Ti3Zn2Al in Cmmm, no. 65 was studied in r2SCAN+D3(BJ), where its unit cell volume (Z = 2) equals 181.6 Å³.

L12 SnNi3 was studied in PBEsol, where its unit cell volume equals 49.74 Å³, its number of formula units Z equals 1 and its volume per atom equals 12.43 Å³.